Calculated properties

Calculations on HgBe<sub>4</sub>S<sub>5</sub> (I-4m2) (ε_[110] = -3%, uniaxial) with r²SCAN yield an average transverse strain of 0.958 %. With GGA-PBEsol, we obtain for MgSc<sub>2</sub>Ni (P4/mmm) a lowest ω<sub>opt</sub>(Γ) (< 0 if imaginary) of 135.9 cm-1. With r2SCAN+rVV10, we obtain for a LiGa (110) [Fd-3m]/AlTaO<sub>4</sub> (010) [Pbcn] stack (remark: this method failed a lab check: work of separation) a separation work of 1.05 J m-2. Calculations on Mg<sub>3</sub>Hf<sub>2</sub>Zr<sub>2</sub> (Cmmm) with r²SCAN yield a DOS(E<sub>F</sub>) of 0.40 per eV per atom. With r²SCAN, we obtain for CaLaIrCu (Amm2) a V/N of 23.5 Å³/atom. With r2SCAN+rVV10, we obtain for BaRhSb<sub>2</sub> (Cmcm) a DOS at E<sub>F</sub> with SOC of 0.44 per eV per atom. With r2SCAN+rVV10, we obtain for a NiSi<sub>2</sub> (110) [Fm-3m]/ZrRh<sub>3</sub> (110) [Pm-3m] stack a separation work of 4.58 J m-2, a minimum interfacial distance of 2.31 Å and a ΔΦ (film relative to the substrate) of 0.41 eV. With PET-MAD-S 1.6 (machine-learned potential), we obtain for KYHfTiO<sub>6</sub> (F-43m) (P = 2 GPa) a V/N of 12.4 Å³/atom. With r²SCAN, we obtain for Tl<sub>2</sub>Mn<sub>2</sub>SnS<sub>6</sub> (C2/m) a ρλ product along the least favorable axis of 80.7 ×10⁻¹⁶ Ω m² and a spin polarization of the current of 100 %. With r²SCAN, we obtain for a self-trapped electron polaron in SrCuAs (P6<sub>3</sub>/mmc) (remark: no self-trapped carrier was found) a self-trapping energy E<sub>ST</sub> of 0.00 eV. Calculations on wurtzite ZnSe (P63mc) with GGA-PBEsol yield a lowest ω<sub>opt</sub>(Γ) (< 0 if imaginary) of 55.36 cm-1. Calculations on C<sub>8</sub>H<sub>6</sub>FNO (P2<sub>1</sub>) with r2SCAN+rVV10 yield an elastic tensor component C<sub>46</sub> of -1.4 GPa. With r2SCAN+U, we obtain for Ca(VO)<sub>2</sub>(PO<sub>4</sub>)<sub>2</sub>·4H<sub>2</sub>O (P1) a hole band mass in a direction inclined at 15° to [100] of 3.8 m0 and an effective hole mass along a direction 16 degrees from the crystallographic b axis of 4.4 m0. With Boltzmann equation in PET-OMat, on a structure that the potential relaxed and DFT didn't, we obtain for SrLaCeN3 (P3m1) (temperature: 300) a mean LTC at 300 K (phonon Boltzmann equation, machine-learned force field) of 4.00 W/(m K), a MLIP-BTE lattice thermal conductivity κ<sub>L</sub> in the best-conducting direction at 300 K of 4.62 W/(m K), a κ<sub>L</sub> along the lowest-κ direction at 300 K (MLIP, BTE) of 2.78 W/(m K), a highest-to-lowest directional ratio of lattice thermal conductivity κ<sub>l</sub> at 300 K obtained by solving the BTE with a machine learning potential (MLP) of 1.66, a mean lattice contribution to the thermal conductivity at 300 K with all elements monoisotopic (Boltzmann equation, machine-learnt potential) of 4.01 W/(m K) and an average phonon linewidth as a percentage of frequency at 300 K from a BTE calculation with a machine learning potential (MLP) of 4.50 %. With r²SCAN, we obtain for MgGaSb (Pnma) a DOS(E<sub>F</sub>) of 0.073 per eV per atom. Calculations on a single gallium impurity atom in stannite Cu<sub>2</sub>ZnGeTe<sub>4</sub> with r2SCAN+rVV10 (remark: it replaces Ge; with a chemical potential of -0.14 eV for the replaced atom) yield a heat of solution ΔH<sub>sol</sub> from the pure element of -1.06 eV. With HSE, we obtain for NiCmO<sub>3</sub> (Pnma) a calculated energy gap for one spin direction of 4.06 eV. With PET-OMat-S (machine-learned potential), we obtain for ordered Mg<sub>0.25</sub>Cd<sub>0.75</sub>Te (Pmm2) ([001], [010] shear strain component = +2.4%) an energy relative to the unstrained structure of 1.123 meV per atom and a shear stress component of 0.426 GPa. With r²SCAN, we obtain for Rb<sub>2</sub>ZnGeSe<sub>4</sub> (I-42m) (biaxially strained by -3% in the (100) plane, cell otherwise fixed) a lowest ω<sub>opt</sub>(Γ) (< 0 if imaginary) of 54.34 cm-1, a mean high-frequency relative permittivity of 5.111 and a zero-frequency electronic refractive index (directional average) of 2.261. With r²SCAN, we obtain for AgSe (C2/c) a shear modulus of 12.9 GPa, a modulus of elasticity of 35.1 GPa, a Poisson's coefficient ν of 0.36, a density of 6.88 g cm⁻³, a bulk modulus of 28.8 GPa and an A^U of 3.9. Calculations on ScAlF<sub>6</sub> (Fm-3m) with GGA-PBEsol yield a ΔE<sub>f</sub> of -3.77 eV per atom. Calculations on Sr<sub>2</sub>Fe<sub>2</sub>OSe<sub>2</sub>F<sub>2</sub> (I4/mmm) (P = 8 GPa) with r²SCAN yield a lowest ω<sub>opt</sub>(Γ) (< 0 if imaginary) of 95.81 cm-1. With r2SCAN+rVV10, we obtain for BaGa<sub>2</sub>As<sub>2</sub> (P2<sub>1</sub>/c) a percentage change in lattice constant a for a volume change of 1% of 0.43, a Δb/b (%) per 1% ΔV/V of 0.40 and a percentage change in lattice constant c for a volume change of 1% of 0.15. Calculations on Mo<sub>24</sub>GaSi<sub>7</sub> (Im-3) with r²SCAN yield a V/N of 14.6 Å³/atom.